orthorhombic V20GaSi4C7 (space group Cmm2) by r2SCAN => volume of the unit cell 701.4 Å³, number of atoms in the cell 64
tetragonal UV2Si2C (space group P4/mmm) by r2SCAN => volume of the unit cell 85.62 Å³, number of atoms in the cell 6
Na2Tl2Se5S (space group Cm) by PBEsol => volume of the conventional unit cell 528.4 Å³, number of atoms in the cell 20
Ti2Ge (space group I4/mcm) by TM => unit-cell volume (Z = 4) 192.0 Å³
chalcopyrite zinc tin antimonide by HSE06 => unit cell volume (Z = 4) 506.6 Å³
cubic AuIn2 (space group Fm-3m) by SevenNet-0 (machine-learned potential) => cell volume V 299.4 Å³, number of formula units Z 4
rhombohedral Cs2KSbF6 (space group R3m) by r2SCAN => unit cell volume (hexagonal axes, 30 atoms) 635.1 Å³
CaPdZnGa (space group R3m) by r2SCAN => unit cell volume (hexagonal axes, 12 atoms) 248.5 Å³
tetragonal AgAlHfSe4 (space group P4122) by HSE06 => unit cell volume (Z = 4) 668.9 Å³
trigonal Mn3Si2Te6 (manganese silicon telluride) (space group P-31c) by PBEsol (remark: not the ground state) => unit cell volume 555.9 Å³, number of formula units Z 2, volume per atom 25.27 Å³
rhombohedral SrY4S5 (space group R-3m) by r2SCAN => unit cell volume (hexagonal axes) 664.0 Å³, number of atoms in the cell 30
rhombohedral Cr3Mn2Ga2 (space group R-3m) by r2SCAN => unit cell volume (hexagonal axes) 297.4 Å³, number of formula units Z 3, volume per atom 14.16 Å³
rhombohedral SbGaSe2Te (space group R3m) by PBE+D3(BJ) => unit cell volume (hexagonal axes) 377.4 Å³, number of atoms in the cell 15, volume per atom 25.16 Å³
hexagonal NaTaH6 (space group P-6m2) by PBE => volume of the conventional unit cell (8 atoms) 81.44 Å³
orthorhombic Ga3P2As (space group Imm2) by GFN1-xTB (tight binding) => volume of the unit cell 275.1 Å³, number of atoms in the cell 12
monoclinic In2GaAlP4 (space group Cm) by GFN1-xTB (tight binding) => cell volume 382.1 Å³, number of formula units Z 2
tetragonal ScPt3Ge (space group P4mm) by r2SCAN => unit cell volume 90.69 Å³, number of formula units Z 1, volume per atom 18.14 Å³
trigonal Sc3In2GaN6 (space group P3m1) by OFR2 => unit cell volume 170.4 Å³, number of atoms in the cell 12
LaCu3Ni2 (space group Cmmm) by optB86b-vdW => unit cell volume 178.1 Å³, number of formula units Z 2
Ti2RuRh (space group Fm-3m) by r2SCAN => conventional cell volume 233.4 Å³, number of formula units Z 4, volume per atom 14.59 Å³
orthorhombic InAl5As6 (space group Pmm2) by SevenNet-l3i5 (machine-learned potential) => unit cell volume 295.0 Å³, number of atoms in the cell 12, volume per atom 24.58 Å³
orthorhombic MgHg4STe4 (space group Imm2) by N12 => conventional cell volume 650.1 Å³, number of formula units Z 2, volume per atom 32.51 Å³
hexagonal Y6CoBi2 (space group P-62m) by PBEsol => volume of the unit cell 239.7 Å³, number of formula units Z 1, volume per atom 26.64 Å³
rhombohedral Y4P3S (space group R-3m) by r2SCAN+rVV10 => unit cell volume (hexagonal axes, 24 atoms) 535.7 Å³, volume per atom 22.32 Å³
Ti4Ag3 (space group I4/mmm) by PBEsol => cell volume (14 atoms) 232.1 Å³
Y2S3 (space group Fddd) by r2SCAN+rVV10 => unit cell volume (Z = 16) 2055 Å³
hexagonal TaWSe4 (space group P-6m2) by optB86b-vdW => unit cell volume (Z = 1) 127.7 Å³
rhombohedral Ag3Au2In (space group R32) by r2SCAN => conventional cell volume (hexagonal axes) 323.6 Å³, number of atoms in the cell 18
cubic IrAlSi (space group F-43m) by r2SCAN => unit cell volume (12 atoms) 189.8 Å³, volume per atom 15.82 Å³
As2Te3 (space group P-31c) by r2SCAN+rVV10 => cell volume V (70 atoms) 2057 Å³
tetragonal NdRe2Si2B (space group P4/mmm) by r2SCAN => volume of the conventional unit cell 94.98 Å³, number of formula units Z 1
orthorhombic YSi2 (yttrium disilicide) (space group Cmcm) by r2SCAN => conventional cell volume 242.5 Å³, number of atoms in the cell 12